DFT results

rhombohedral AgBiSe2 (R-3m), interstitial Ag, in the growth that favours it most by r2SCAN with HSE06 band edges → formation energy with Fermi level at valence band top (charge +1) 0.45 eV, formation energy with Fermi level at valence band top (charge 0) 1.17 eV
TeSe (P1, no. 1), missing selenium atom (VSe), at (0.5, 0.23, 0.68) on Wyckoff site 1a, growth optimized to form this defect by r2SCAN+rVV10 with HSE06 band edges (remark: further charges may be stable) → formation energy with Fermi level at valence band top (charge +2) 0.51 eV, formation energy with Fermi level at valence band top (charge +1) 0.83 eV, formation energy with Fermi level at valence band top (charge 0) 1.13 eV, formation energy with Fermi level at valence band top (charge -1) 1.53 eV, formation energy with Fermi level at valence band top (charge -2) 2.12 eV
K2HfH6 (P-62m), Sc on Hf's site, in equilibrium with the phases into which the crystal would decompose by r2SCAN with HSE06 band edges (remark: further charges may be stable) → formation energy with Fermi level at valence band top (charge +1) 0.20 eV, formation energy with Fermi level at valence band top (charge -1) 4.80 eV
ordered Hg0.125Cd0.875Te (F-43m, no. 216), cadmium antisite on the mercury site (CdHg), in the growth limit that most favours this defect by r2SCAN+rVV10 with HSE06 band edges → formation energy with Fermi level at valence band top (charge 0) -0.02 eV
GeS2 (P42/nmc, no. 137), phosphorus substituting for sulfur (PS), in the growth limit that most favours this defect by r2SCAN+rVV10 with HSE06 band edges → formation energy with Fermi level at valence band top (charge +1) -0.07 eV, formation energy with Fermi level at valence band top (charge 0) 0.99 eV, formation energy with Fermi level at valence band top (charge -1) 2.64 eV
Hf2ON2 (P1, no. 1), carbon substituting for oxygen (CO), at (0.24, 0.78, 0.74) on Wyckoff site 1a, growth optimized to form this defect by r2SCAN with HSE06 band edges (remark: further charges may be stable) → formation energy with Fermi level at valence band top (charge 0) 4.53 eV, formation energy with Fermi level at valence band top (charge -1) 5.16 eV, formation energy with Fermi level at valence band top (charge -2) 6.39 eV
K2AlF5·H2O (Cmcm), F on O's site, in the growth that favours it most by r2SCAN with HSE06 band edges → formation energy with Fermi level at valence band top (charge +1) -2.38 eV, formation energy with Fermi level at valence band top (charge -1) 7.32 eV
Ba2OSe (Pmn21, no. 31), cobalt substituting for barium (CoBa), at (0, 0.07, 0) on Wyckoff site 2a, growth optimized to form this defect by r2SCAN+rVV10 with HSE06 band edges (remark: further charges may be stable) → formation energy with Fermi level at valence band top (charge -1) 2.97 eV, formation energy with Fermi level at valence band top (charge -2) 6.43 eV
SrSn(PO4)2 (C2/c, no. 15), missing oxygen atom (VO), 8f (0.05, 0.28, 0.1), growth conditions giving the lowest defect formation energy by r2SCAN with HSE06 band edges (remark: further charges may be stable) → formation energy with Fermi level at valence band top (charge +2) -4.21 eV, formation energy with Fermi level at valence band top (charge +1) -0.88 eV, formation energy with Fermi level at valence band top (charge 0) 1.56 eV
Cd2ZnS3 (Imm2, no. 44), native sulfur interstitial (S_i), in the growth limit that most favours this defect by r2SCAN with HSE06 band edges → formation energy with Fermi level at valence band top (charge +2) 0.88 eV, formation energy with Fermi level at valence band top (charge +1) 1.07 eV, formation energy with Fermi level at valence band top (charge 0) 1.55 eV, formation energy with Fermi level at valence band top (charge -1) 4.53 eV, formation energy with Fermi level at valence band top (charge -2) 7.23 eV
TmAcWO6 (P312, no. 149), zirconium substituting for thulium (ZrTm), in the growth limit that most favours this defect by r2SCAN with HSE06 band edges (remark: further charges may be stable) → formation energy with Fermi level at valence band top (charge +1) -3.39 eV, formation energy with Fermi level at valence band top (charge 0) 0.22 eV, formation energy with Fermi level at valence band top (charge -1) 5.02 eV
Zn2Sn2As3P (C2, no. 5), carbon substituting for phosphorus (CP), in the growth limit that most favours this defect by r2SCAN+rVV10 with HSE06 band edges → formation energy with Fermi level at valence band top (charge 0) 2.66 eV, formation energy with Fermi level at valence band top (charge -1) 2.68 eV
Cd2B2O5 (P-1, no. 2), native oxygen interstitial (O_i), in the growth limit that most favours this defect by r2SCAN with HSE06 band edges → formation energy with Fermi level at valence band top (charge +1) 1.65 eV, formation energy with Fermi level at valence band top (charge 0) 2.59 eV, formation energy with Fermi level at valence band top (charge -1) 4.54 eV, formation energy with Fermi level at valence band top (charge -2) 6.49 eV
AgGaSiS4 (I-4, no. 82), tin substituting for gallium (SnGa), in the growth limit that most favours this defect by r2SCAN with HSE06 band edges → formation energy with Fermi level at valence band top (charge +1) -1.02 eV, formation energy with Fermi level at valence band top (charge 0) 1.06 eV, formation energy with Fermi level at valence band top (charge -1) 3.28 eV
BiSbTe3 (P2/m, no. 10), native bismuth interstitial (Bi_i), in the growth limit that most favours this defect by r2SCAN+rVV10 with HSE06 band edges (remark: further charges may be stable) → formation energy with Fermi level at valence band top (charge +3) 0.73 eV, formation energy with Fermi level at valence band top (charge +2) 1.30 eV, formation energy with Fermi level at valence band top (charge +1) 1.76 eV
2H-BaNiO3, chlorine substituting for oxygen (ClO), in the growth limit that most favours this defect by r2SCAN with HSE06 band edges (remark: further charges may be stable) → formation energy with Fermi level at valence band top (charge 0) 2.27 eV
Cd2Sn2AsP3 (C2, no. 5), oxygen substituting for arsenic (OAs), in the growth limit that most favours this defect by r2SCAN+rVV10 with HSE06 band edges (remark: further charges may be stable) → formation energy with Fermi level at valence band top (charge +1) 1.29 eV, formation energy with Fermi level at valence band top (charge 0) 2.13 eV, formation energy with Fermi level at valence band top (charge -1) 2.81 eV, formation energy with Fermi level at valence band top (charge -2) 4.62 eV
cassiterite (SnO2), sulfur substituting for oxygen (SO), in the growth limit that most favours this defect by r2SCAN with HSE06 band edges → formation energy with Fermi level at valence band top (charge +1) 1.32 eV, formation energy with Fermi level at valence band top (charge 0) 2.45 eV
Y3CuGeSe7 (P63, no. 173), magnesium substituting for copper (MgCu), in the growth limit that most favours this defect by r2SCAN with HSE06 band edges → formation energy with Fermi level at valence band top (charge +1) -0.29 eV, formation energy with Fermi level at valence band top (charge 0) 1.75 eV
ZnO (F-43m), interstitial Zn, in the growth that favours it most by r2SCAN with HSE06 band edges (remark: further charges may be stable) → formation energy with Fermi level at valence band top (charge 0) 3.12 eV
RhSnS (P21/c, no. 14), bromine substituting for sulfur (BrS), in the growth limit that most favours this defect by r2SCAN with HSE06 band edges (remark: further charges may be stable) → formation energy with Fermi level at valence band top (charge +1) 1.23 eV, formation energy with Fermi level at valence band top (charge 0) 1.57 eV
NaCuZrS3 (Cmcm, no. 63), missing zirconium atom (VZr), in the growth limit that most favours this defect by r2SCAN with HSE06 band edges → formation energy with Fermi level at valence band top (charge 0) 2.46 eV, formation energy with Fermi level at valence band top (charge -1) 3.01 eV, formation energy with Fermi level at valence band top (charge -3) 3.75 eV, formation energy with Fermi level at valence band top (charge -4) 4.50 eV
monoclinic wolframite ScNbO4, chlorine substituting for oxygen (ClO), 4g (0.24, 0.11, 0.59), in the defect's most favourable growth limit by r2SCAN with HSE06 band edges → formation energy with Fermi level at valence band top (charge 0) 2.41 eV, formation energy with Fermi level at valence band top (charge -1) 6.70 eV, formation energy with Fermi level at valence band top (charge -3) 17.19 eV
CaSiN2 (Pbca, no. 61), lithium substituting for calcium (LiCa), Wyckoff position 8c at (0.24, 0.51, 0.57), growth conditions giving the defect its lowest formation energy by r2SCAN with HSE06 band edges (remark: further charges may be stable) → formation energy with Fermi level at valence band top (charge 0) 1.60 eV, formation energy with Fermi level at valence band top (charge -1) 2.15 eV
In2Te2Se (Cc), interstitial Te, in the growth that favours it most by r2SCAN+rVV10 with HSE06 band edges → formation energy with Fermi level at valence band top (charge +2) 0.36 eV, formation energy with Fermi level at valence band top (charge +1) 0.66 eV, formation energy with Fermi level at valence band top (charge 0) 1.39 eV, formation energy with Fermi level at valence band top (charge -1) 3.17 eV, formation energy with Fermi level at valence band top (charge -2) 4.76 eV
AlSb (F-43m), Sb on Al's site, in the growth that favours it most by r2SCAN+rVV10 with HSE06 band edges → formation energy with Fermi level at valence band top (charge -4) 9.12 eV
YAlF6 (Fm-3m, no. 225), oxygen substituting for fluorine (OF), in the growth limit that most favours this defect by r2SCAN with HSE06 band edges → formation energy with Fermi level at valence band top (charge 0) 2.00 eV, formation energy with Fermi level at valence band top (charge -1) 6.76 eV
X2-Y2SiO5 (C2/c), Al on Si's site, in the growth that favours it most by r2SCAN with HSE06 band edges → formation energy with Fermi level at valence band top (charge +2) 0.94 eV, formation energy with Fermi level at valence band top (charge 0) 1.80 eV, formation energy with Fermi level at valence band top (charge -1) 3.24 eV
Ba2Si (Pnma, no. 62), sodium substituting for barium (NaBa), Wyckoff position 4c at (0.15, 0.25, 0.58), growth conditions giving the defect its lowest formation energy by r2SCAN with HSE06 band edges → formation energy with Fermi level at valence band top (charge 0) 0.68 eV, formation energy with Fermi level at valence band top (charge -1) 0.69 eV
La3CuSnSe7 (P63, no. 173), nitrogen substituting for selenium (NSe), growth environment in which the defect forms most readily, lattice site 2b (1/3, 2/3, 0.19) by r2SCAN+rVV10 with HSE06 band edges (remark: further charges may be stable) → formation energy with Fermi level at valence band top (charge 0) 2.97 eV, formation energy with Fermi level at valence band top (charge -1) 3.55 eV
ordered AlSb0.25As0.75 (P-43m, no. 215), carbon substituting for arsenic (CAs), in the growth limit that most favours this defect by r2SCAN+rVV10 with HSE06 band edges → formation energy with Fermi level at valence band top (charge 0) 2.01 eV, formation energy with Fermi level at valence band top (charge -1) 2.09 eV
2H-CuInO2 (P63/mmc, no. 194), chlorine substituting for oxygen (ClO), in the growth limit that most favours this defect by r2SCAN with HSE06 band edges (remark: further charges may be stable) → formation energy with Fermi level at valence band top (charge +1) 1.03 eV, formation energy with Fermi level at valence band top (charge 0) 2.61 eV